Simulation summary

| crystal | space group | functional | remark | result |
|---|---|---|---|---|
| Ba3CrO6 | Cmc21, orthorhombic | HSE06+SOC | The electrons are so heavy that they may hop rather than move in bands, which the calculation assumes | undoped conductivity over relaxation time (a, 900 K) 1.5e-05 ×10¹⁸ per Ω m s; undoped conductivity over relaxation time (b, 900 K) 1.2e-05 ×10¹⁸ per Ω m s; undoped conductivity over relaxation time (c, 900 K) 0.00038 ×10¹⁸ per Ω m s |
| LaCo2Al9 | I41/amd, tetragonal | r²SCAN | - | formation energy -0.39 eV per atom |
| WMo2Te4Se2 | P3m1, trigonal | r2SCAN+rVV10 | - | energy above hull 65 meV/atom; cohesive energy 4.32 eV/atom; density 7.82 g/cm³; formation energy with spin-orbit coupling -0.330 eV/atom |
| Ti4Mo3Zn | Pmmm, orthorhombic | r²SCAN | - | interband ε2 (3 eV) 18; interband ε2 (5 eV) 11 |